{"formula": "Cu2NpI6", "sg": "C2/m, monoclinic", "xc": "r2SCAN+rVV10", "energy of cohesion [eV per atom]": 3.12, "N(E_F) [per eV per atom]": 0.59, "unrenormalized Sommerfeld coefficient γ_0 [mJ/(mol K²)]": 12.60, "ρ [g/cm^3]": 5.54, "formation enthalpy with spin-orbit coupling [eV per atom]": -0.657}
{"formula": "La2Ni3As4", "sg": "P-4m2", "xc": "DFT-r2SCAN", "energy of cohesion [eV per atom]": 4.66, "N(E_F) [per eV per atom]": 0.42, "unrenormalized Sommerfeld coefficient γ_0 [mJ/(mol K²)]": 8.91, "ρ [g/cm^3]": 7.45}
{"formula": "In3Al", "sg": "R-3m, rhombohedral", "xc": "DFT-r2SCAN", "energy of cohesion [eV per atom]": 2.58, "N(E_F) [per eV per atom]": 0.45, "unrenormalized Sommerfeld coefficient γ_0 [mJ/(mol K²)]": 4.20, "ρ [g/cm^3]": 6.44}
{"formula": "In14GaSn", "sg": "P4/mmm, tetragonal", "xc": "DFT-r2SCAN", "energy of cohesion [eV per atom]": 2.45, "N(E_F) [per eV per atom]": 0.45, "unrenormalized Sommerfeld coefficient γ_0 [mJ/(mol K²)]": 17.1, "ρ [g/cm^3]": 7.20, "formation enthalpy with spin-orbit coupling [eV per atom]": 0.034}
{"formula": "PuNi3", "sg": "R-3m, rhombohedral", "measured": "density 11.8 g/cm³ (PuNi3 type, rhombohedral, X-ray)", "xc": "DFT-r2SCAN", "energy of cohesion [eV per atom]": 4.55, "N(E_F) [per eV per atom]": 1.14, "unrenormalized Sommerfeld coefficient γ_0 [mJ/(mol K²)]": 10.76, "ρ [g/cm^3]": 12.43, "formation enthalpy with spin-orbit coupling [eV per atom]": -0.287}
{"formula": "CdIn5Ga4", "sg": "P4/mmm", "xc": "DFT-r2SCAN", "energy of cohesion [eV per atom]": 2.35, "N(E_F) [per eV per atom]": 0.36, "unrenormalized Sommerfeld coefficient γ_0 [mJ/(mol K²)]": 8.6, "ρ [g/cm^3]": 7.12}
{"formula": "V2Al", "sg": "I4/mmm, tetragonal", "xc": "DFT-r2SCAN", "energy of cohesion [eV per atom]": 4.54, "N(E_F) [per eV per atom]": 0.84, "unrenormalized Sommerfeld coefficient γ_0 [mJ/(mol K²)]": 5.97, "ρ [g/cm^3]": 5.05}
{"formula": "Mn5ZnGa4", "sg": "P4/mmm, tetragonal", "xc": "DFT-r2SCAN", "energy of cohesion [eV per atom]": 3.10, "N(E_F) [per eV per atom]": 0.47, "unrenormalized Sommerfeld coefficient γ_0 [mJ/(mol K²)]": 11.1, "ρ [g/cm^3]": 7.30}